{"formula": "C49 HfSi2", "xc": "r2SCAN", "remark": "without LO-TO splitting", "highest-frequency Γ mode without LO–TO splitting [cm-1]": 456}
{"formula": "KNaCdSnS4", "sg": "I-4", "xc": "PET-OMAD-S (machine-learned potential)", "remark": "without LO-TO splitting", "highest-frequency Γ mode without LO–TO splitting [cm-1]": 354}
{"formula": "TiTe2 (titanium telluride)", "sg": "No. 186", "case": "ε_biax = +1.5% in the (0001) plane", "xc": "HSE06+D3(BJ)", "remark": "without LO-TO splitting", "highest-frequency Γ mode without LO–TO splitting [cm-1]": 308}
{"formula": "ordered Hf0.5Zr1.5P", "sg": "No. 107", "xc": "MACE-MPA-0 (machine-learned potential)", "remark": "without LO-TO splitting", "highest-frequency Γ mode without LO–TO splitting [cm-1]": 307}
{"formula": "Hf2S3Te", "sg": "P3m1", "xc": "r2SCAN+rVV10", "remark": "without LO-TO splitting", "highest-frequency Γ mode without LO–TO splitting [cm-1]": 319}
{"formula": "SrPb5Te6 (strontium lead telluride)", "sg": "No. 12", "case": "(010) biaxial strain, ε∥ = +4.5%, ε⊥ = 0", "xc": "r2SCAN", "remark": "without LO-TO splitting", "highest-frequency Γ mode without LO–TO splitting [cm-1]": 104}
{"formula": "Pd5ZnAs (palladium zinc arsenide)", "sg": "No. 123", "xc": "HSE06", "remark": "without LO-TO splitting", "highest-frequency Γ mode without LO–TO splitting [cm-1]": 241}
{"formula": "W3VSi2C6", "sg": "No. 156", "case": "at 10 GPa", "xc": "PET-MAD-S 1.6 (machine-learned potential)", "remark": "without LO-TO splitting", "highest-frequency Γ mode without LO–TO splitting [cm-1]": 856}
{"formula": "intermetallic Pd3Zn", "sg": "No. 221", "case": "ε_biax = -0.75% in the (001) plane", "xc": "r2SCAN", "remark": "without LO-TO splitting", "highest-frequency Γ mode without LO–TO splitting [cm-1]": 223}
{"formula": "ordered In0.5Al0.5P0.25Sb0.75", "sg": "No. 160", "case": "ε_biax = -3% in the (0001) plane", "xc": "PET-OMat-S (machine-learned potential)", "remark": "without LO-TO splitting", "highest-frequency Γ mode without LO–TO splitting [cm-1]": 405}